Calculated properties

Ta (110) on a TiO2 (101) (anatase structure) substrate
functional: r²SCAN+rVV10
interface spacing: 1.47 Å

Li (110) on a NiSi (111) (MnP type) substrate
functional: r²SCAN+rVV10
interface spacing: 1.19 Å

Ni (001) on a LaInO3 (100) (orthorhombic perovskite type) substrate
functional: r²SCAN+rVV10
interface spacing: 1.50 Å

Al(111) on ZnO(10−10) (wurtzite structure)
functional: r²SCAN+rVV10
interface spacing: 2.11 Å

Ru (0001) on a LaInO3 (010) (orthorhombic perovskite type) substrate
functional: r²SCAN+rVV10
interface spacing: 1.89 Å

Al (001) on a BeO (10−10) (wurtzite type) substrate
functional: r²SCAN+rVV10
interface spacing: 2.32 Å

Pd (111) on an Y2Si2O7 (110) (thortveitite type) substrate
functional: r²SCAN+rVV10
interface spacing: 2.12 Å

Os (0001) on a LaAlO3 (10−10) (rhombohedral perovskite type) substrate
functional: r²SCAN+rVV10
interface spacing: 2.01 Å

NiAl (110) on a Cu2O (111) (cuprite type) substrate
functional: r²SCAN+rVV10
interface spacing: 1.62 Å